First-principles data

Fe₂AlGe in Fm3̄m, No. 225 by DFT-LDA → conventional cell volume (16 atoms) 176.8 Å³
W₃MoGe₃Si₅ in Cm, No. 8 by GGA-PBE → conventional cell volume 343.7 Å³, number of atoms in the cell 24
Ba₂LaCu₂NbO₈ in P4/mmm, No. 123 by MACE-MPA-0 (machine-learned potential) → conventional cell volume 197.4 Å³, number of formula units Z 1
V₂MoOs in Fm3̄m, No. 225 by r²SCAN → conventional cell volume (16 atoms) 221.6 Å³
SnGeSe2 in Cmc21 by PET-OMat-S (machine-learned potential) → conventional cell volume (16 atoms) 423.4 Å³
Mg3SSe2 in I-4m2 by optB88-vdW → conventional cell volume 309.6 Å³, number of formula units Z 2
Ti₆AsPO in Cm, No. 8 by r²SCAN → conventional cell volume (Z = 2) 255.1 Å³
Mn2CoSn in F-43m by r²SCAN → conventional cell volume (Z = 4) 234.9 Å³